formula; symmetry; case; theory; remark; solution energy relative to the elemental solute [eV]
boron carbide (B13C2); -; single tellurium impurity atom; r²SCAN; "it replaces B; with a chemical potential of -0.02 eV for the replaced atom"; 2.70
cubic iron silicide (Fe3Si); Fm-3m; single zirconium impurity atom; r²SCAN; "it replaces Fe; with a chemical potential of -0.13 eV for the replaced atom"; 0.74
famatinite Cu3SbS4; -; single selenium impurity atom; r²SCAN; "it replaces S; with a chemical potential of 0.0 eV for the replaced atom"; 0.20
orthorhombic manganese cobalt germanide (Mn2CoGe); Imm2; single antimony impurity atom; r²SCAN; "it replaces Ge; with a chemical potential of -0.23 eV for the replaced atom"; 0.65
L12-ordered CoPt3; -; single molybdenum impurity atom; r²SCAN; "it replaces Co; with a chemical potential of -0.44 eV for the replaced atom"; -1.18
D8m V5Si3; -; single arsenic impurity atom; r²SCAN; "it replaces Si; with a chemical potential of -1.19 eV for the replaced atom"; -1.27
full-Heusler Co2FeAl; -; single rhodium impurity atom; r²SCAN; "it replaces Co; with a chemical potential of -0.45 eV for the replaced atom"; -1.10
TaGe2; P6222; dilute Ag solute; r²SCAN; "it replaces Ge; with a chemical potential of 0.0 eV for the replaced atom"; 0.90
cubic C1 N3 Ti4; Pm-3m; single iridium impurity atom; r²SCAN; "it replaces Ti; with a chemical potential of -2.13 eV for the replaced atom"; 3.80
triclinic ordered TiGe0.25Si1.75; P-1; single indium impurity atom; r²SCAN; "it replaces Si; with a chemical potential of -0.05 eV for the replaced atom"; 1.07